BiS₂ (C2/m, No. 12); r2SCAN+rVV10; average volume per atom: 24 Å³ per atom
Pt5Sn (R32); r²SCAN; ΔE_f: -0.2 eV per atom
KRb₃Sr₄Bi₂As₂ (Imm2, No. 44); r²SCAN; ΔE_f: -0.9 eV per atom
NbMoCu6 (P4/mmm); MACE-MPA-0 (machine-learned potential); incompressibility: 181 GPa
IrAl₃ (P6₃/mmc, No. 194), (0001)-oriented surface, thickness t = 7.7 Å; PET-OMat-S (machine-learned potential); surface energy σ: 1.2 J/m^2
Na6NpO6 (R-3); r²SCAN; net magnetization: 0.1 μB per atom
Ca₄AsNSe (I4mm, No. 107); HSE06 + SOC; thermoelectric power of the undoped crystal at 900 K with density-of-states scattering: -660 μV K⁻¹
Na2CrF8 (C2/m); HSE06; highest Cr on-site moment magnitude within atom-centered spheres: 0.85 Bohr magnetons; highest F on-site moment magnitude within atom-centered spheres: 0.48 Bohr magnetons
Ba₀.₅Sr₀.₅ZrO₃/Ba₀.₅Ca₀.₅HfO₃ heterojunction, strained to Ba₀.₅Ca₀.₅HfO₃ (001); a dielectric-dependent hybrid + SOC; hole barrier from Ba₀.₅Sr₀.₅ZrO₃ into Ba₀.₅Ca₀.₅HfO₃: 0.012 eV; computed energy gap of Ba₀.₅Sr₀.₅ZrO₃: 5.555 eV; computed energy gap of Ba₀.₅Ca₀.₅HfO₃: 6.051 eV
HfNb₂C (Cmmm, No. 65); r²SCAN; net magnetization: 0.0 μB per atom
ZnV₃O₈ (Cm, No. 8); HSE06; computed lowest direct bandgap: 1.91 eV
Tl3UI2F6 (C2/m); r2SCAN+U; ΔE_hull: 53 meV atom⁻¹; mass density: 5.42 g/cm3
glassy C₆₂H₃₈ (2.084 g/cc); r2SCAN+rVV10 (remark: a learned potential made the glass); elastic modulus (E): 194.377 GPa; CN_avg: 3.407; bond length averaged over all bonds: 1.478 Å; E_form: 0.198 eV per atom; hydrostatic stress (compression positive): 10.874 GPa
Y2Mo3Si4 (P21/c), neutral Mo vacancy, site 4e at 0.25 0.66 0.25, Mo-rich; r²SCAN; formation energy E_f: 2.6 eV
CaPdAs₂ (Cmcm, No. 63); r²SCAN; elastic constant C11: 165 GPa; elastic constant C12: 42.1 GPa; elastic constant C13: 73.8 GPa; elastic constant C22: 59.6 GPa; elastic constant C23: 37.1 GPa; elastic constant C33: 106 GPa
CdSeO4 (Pmn21); r²SCAN; Cd phonon band center: 114 cm⁻¹; Se phonon band center: 335 cm⁻¹; O phonon band center: 443 cm⁻¹
Ca₂BeP₂ (Ibam, No. 72); r2SCAN+rVV10; ΔE_f: -1.2 eV per atom
K₂Ag₂PbF₆ (C2/m, No. 12); r²SCAN; avg. Bader charge (K): 0.89 e; avg. Bader charge (Ag): 0.70 e; avg. Bader charge (Pb): 1.59 e; avg. Bader charge (F): -0.79 e
TiNiCuSi₂ (I4̄m2, No. 119); r²SCAN; resistivity ρ at 300 K: 17 uOhm cm
Mn₄Ir₇Ge₆ (Im3̄m, No. 229); r²SCAN; perceptual lightness L*: 76; colour parameter a*: -4; CIELAB b*: 0.00; chroma (C*_ab): 4
Ag₂ZnSiTe₄ (I4̄, No. 82), n-type carriers; r2SCAN + SOC (remark: The undoped crystal's own electrons and holes change the coefficient by 10 μV/K or more up to 10¹⁸ per cm³ at 900 K, and the second set's often at heavier doping and lower temperature too. Those values hang on the gap, and on giving electrons and holes the same relaxation time. r2SCAN usually makes a gap too narrow. HSE06 gives these bands a gap of 1.38 eV); thermoelectric power (TEP) at 900 K with doping of 1e+18 per cubic centimetre: -552 μV K⁻¹; thermoelectric power (TEP) at 900 K with doping of 1e+19 per cubic centimetre: -372 μV K⁻¹; thermoelectric power (TEP) at 900 K with doping of 1e+20 per cubic centimetre: -207 μV K⁻¹; thermoelectric power (TEP) at 900 K with doping of 1e+21 per cubic centimetre: -89 μV K⁻¹
Rb₂NaNbSe₄ (I4̄2m, No. 121); PBEsol; elastic tensor component C13: 5.54 GPa; elastic tensor component C33: 39.21 GPa; elastic tensor component C44: 1.07 GPa; polycrystalline Poisson's ratio ν (Hill average): 0.377
Ag₂Ga₂Se₃S (Fmm2, No. 42); PET-MAD-S 1.6 (machine-learned potential) (remark: without LO-TO splitting); highest-frequency Γ mode without LO–TO splitting: 361 cm⁻¹
BaB₆ (Pm3̄m, No. 221), n-type carriers; r2SCAN + SOC (remark: The undoped crystal's own electrons and holes change the coefficient by 10 μV/K or more up to 10¹⁹ per cm³ at 300 K, up to 10²⁰ at 600 K and up to 10²⁰ at 900 K, and the second set's often at heavier doping and lower temperature too. Those values hang on the gap, and on giving electrons and holes the same relaxation time. r2SCAN usually makes a gap too narrow. HSE06 gives these bands a gap of 0.40 eV); (S²σ/τ)_max at room temperature subject to abs(S) ≥ 100 μV/K: 6.4 ×10¹⁰ W/(m K² s); (S²σ/τ)_max at T = 600 K subject to abs(S) ≥ 100 μV/K: 17 ×10¹⁰ W/(m K² s); (S²σ/τ)_max at T = 900 K subject to abs(S) ≥ 100 μV/K: 30 ×10¹⁰ W/(m K² s)
ScAl8 (I4/mmm); r²SCAN; width of the hyperbolic region: 0.00 eV; average interband contribution to Im(ε) in the 800–2500 nm range: 99
Ni₂Cu₈Au (C2/m, No. 12); r²SCAN; abs. cross section per particle volume (small sphere in water, 400–700 nm): 21 μm²/μm³; abs. cross section per particle volume (small sphere in water, 700–1350 nm): 4.0 μm²/μm³
Rb₃AgCd₂F₉ (P3̄m1, No. 164); r²SCAN; mean-field ordering temperature: 225 K; Curie–Weiss temperature: 225 K; width of the magnon spectrum: 178 meV
Pt₂Ge₃(100)/tetragonal HfO₂(101); r2SCAN+rVV10 (remark: this method failed a lab check: work of separation); interfacial work of separation: 1.00 J/m^2
BaSrAl4O8 (Imm2); r²SCAN; Ba 5p PDOS per atom integrated over occupied states: 5.9; occupied Ba 5p band center relative to the valence band maximum: -10.41 eV; Al 3p PDOS per atom integrated over occupied states: 0.7; occupied Al 3p band center relative to the valence band maximum: -2.83 eV; O 2p PDOS per atom integrated over occupied states: 5.3; occupied O 2p band center relative to the valence band maximum: -1.77 eV
Ru4Zn2SnGe (P4/mmm); r²SCAN; absolute local spin moment on Ru including SOC: 0.25 Bohr magnetons; net spin magnetic moment including spin–orbit interaction: 1.01 μB per formula unit
ScPdSi (Pnma); r²SCAN; Sc 3d PDOS per atom integrated over occupied states: 1.8; scandium 3d band centre (filled states only, Fermi level at zero): -2.14 eV; Pd 4d PDOS per atom integrated over occupied states: 9.2; palladium 4d band centre (filled states only, Fermi level at zero): -4.03 eV; Si 3p PDOS per atom integrated over occupied states: 3.2; silicon 3p band centre (filled states only, Fermi level at zero): -3.10 eV
NdAu₃Al₇ (R3̄c, No. 167), (011̄2)-oriented surface, outermost layer half a layer of Al, subsurface Al and AuAl; r²SCAN; work function φ: 4.3 eV